First-principles data

Compound & Space group & Functional & Result \\
\hline
PuSn2 & Cmmm & DFT (PBEsol) & volume of the conventional unit cell 149.1 Å³; number of formula units Z 2 \\
TaCrMnGa & F-43m & DFT (r2SCAN) & unit cell volume 219.5 Å³; number of atoms in the cell 16 \\